Simulation summary

1. InAl₃O₆ (Cm): MACE-MPA-0 (machine-learned potential) cell volume V 217.6 Å³, number of formula units Z 2
2. Hf₄TaNbC₆ (C2/m): HSE06 unit-cell volume 286.6 Å³, number of atoms in the cell 24
3. Nb₂WC₃ (P6₃/mcm): r2SCAN volume of the unit cell (12 atoms) 136.4 Å³
4. Pb2HfSnO6 (P4/mmm): PBE unit-cell volume (Z = 1) 141.0 Å³
5. SrNi₄Sb₂ (R-3m): r2SCAN unit cell volume (hexagonal axes) 376.7 Å³, number of atoms in the cell 21
6. Zn₂PbSiSbP₃ (P1): r²SCAN+rVV10 unit-cell volume 183.9 Å³, number of atoms in the cell 8, volume per atom 22.98 Å³
7. gamma-titanium monoaluminide: PBE cell volume (2 atoms) 32.45 Å³
8. Na₂MnSnSe₄ (I-4): r2SCAN unit-cell volume (Z = 2) 467.0 Å³
9. Zr₂Mo₃Ge₄ (P2₁/c): PET-OMat-S (machine-learned potential) unit cell volume 303.4 Å³, number of atoms in the cell 18, volume per atom 16.86 Å³
10. Sr₂BiF₂ (I4/mmm): PBEsol unit cell volume 231.9 Å³, number of atoms in the cell 10
11. KScIn₂Cl₆ (R-3): r²SCAN+rVV10 unit cell volume (hexagonal axes, 30 atoms) 875.4 Å³
12. NaC2N3 (R32): r2SCAN volume of the conventional unit cell (hexagonal axes) 680.9 Å³, number of atoms in the cell 54
13. RbSrAs (Pnma): r²SCAN+rVV10 cell volume V 421.4 Å³, number of formula units Z 4, volume per atom 35.12 Å³
14. LaCu6Si2 (P4/mmm): r2SCAN conventional cell volume 131.5 Å³, number of formula units Z 1
15. Pb₂CGe (P3m1): PBEsol cell volume V 97.59 Å³, number of atoms in the cell 4
16. Ti₂CoCu (I4/mmm): PET-OMat-S (machine-learned potential) unit cell volume 221.7 Å³, number of atoms in the cell 16
17. CoGa₂ (P4/mmm): PBEsol cell volume 44.04 Å³, number of atoms in the cell 3, volume per atom 14.68 Å³
18. In₅AuAlN₇ (R3m): r2SCAN unit-cell volume (hexagonal axes, Z = 3) 505.3 Å³
19. Ge₃SiO₈ (Cc): PBE volume of the unit cell 446.7 Å³, number of formula units Z 4, volume per atom 9.306 Å³
20. Sr₂SnSiO₆ (Fm-3m): HSE06 unit-cell volume 453.6 Å³, number of atoms in the cell 40
21. SrLiBi (P-6m2): PBEsol unit cell volume 88.33 Å³, number of formula units Z 1, volume per atom 29.44 Å³
22. Ni₉Cd₃CN₂ (P-3m1): r2SCAN unit cell volume 167.1 Å³, number of formula units Z 1
23. Zr₂TiN (Immm): PET-MAD-S 1.6 (machine-learned potential) unit-cell volume 136.6 Å³, number of formula units Z 2
24. Ca2As2O7 (P-1): r2SCAN cell volume (Z = 2) 318.8 Å³
25. RhPtCu₄ (P4/mmm): r2SCAN volume of the conventional unit cell 75.32 Å³, number of formula units Z 1, volume per atom 12.55 Å³
26. AlBNP (Pmc2₁): PBEsol volume of the unit cell 92.13 Å³, number of formula units Z 2
27. NaBaTeF (P4/nmm): r²SCAN+rVV10 unit cell volume (Z = 2) 216.6 Å³
28. Rh₃Pd₂ (R-3m): r²SCAN+rVV10 unit cell volume (hexagonal axes, 15 atoms) 210.3 Å³
29. TaNbO₅ (Pmm2): r2SCAN conventional cell volume (Z = 2) 195.1 Å³
30. Cd₂AsI (R3m): PBE cell volume V (hexagonal axes, 12 atoms) 432.3 Å³
31. europium diselenide (EuSe₂) (P4/nmm): r2SCAN volume of the conventional unit cell (6 atoms) 147.3 Å³
32. CdHg₅S₆ (P31m): Stillinger-Weber (force field) unit cell volume (Z = 1) 301.0 Å³